First-principles data

| Crystal | Space group | Method | Electron mass (along a) [m_e] | Electron mass (normal to the ab plane) [m_e] | Electron mass (along b) [m_e] |
|---|---|---|---|---|---|
| monoclinic DyMoO4F | No. 14 | r²SCAN | 2.5 | 2.9 | 22 |